formula; space group; method; result
IrRuNi2Si4; Pm; PBEsol; unit-cell volume (8 atoms) 102.2 Å³
ordered AlP0.25As0.5Sb0.25; R3m; GFN1-xTB (tight binding); "unit-cell volume (hexagonal axes) 536.1 Å³; number of atoms in the cell 24; volume per atom 22.34 Å³"
Li3In; I4/mmm; rev-vdW-DF2; unit-cell volume (Z = 2) 148.5 Å³
WCr2PtP; P4/mmm; PBEsol; "unit-cell volume 75.71 Å³; number of atoms in the cell 5"
MgPt6Si; P4/mmm; HSE06; "unit-cell volume 117.6 Å³; number of formula units Z 1"
V6MnIn; Pm-3; r²SCAN; "unit-cell volume 112.9 Å³; number of atoms in the cell 8"
VAl2F4; I4/mmm; MACE-MPA-0 (machine-learned potential); "unit-cell volume 253.2 Å³; number of formula units Z 2"
diamond (carbon); -; vdW-DF-cx; "unit-cell volume 45.73 Å³; number of atoms in the cell 8; volume per atom 5.716 Å³"
Ba3Pd4Tl4; Immm; r²SCAN; "unit-cell volume 586.5 Å³; number of atoms in the cell 22"
Sc3InAlN5; R3m; PBEsol; "unit-cell volume (hexagonal axes) 326.1 Å³; number of formula units Z 3"
La2ZnO4; I4/mmm; vdW-DF2; unit-cell volume (Z = 2) 223.4 Å³
Sc4Mg3Ag3; Pmm2; r²SCAN; unit-cell volume (Z = 2) 422.6 Å³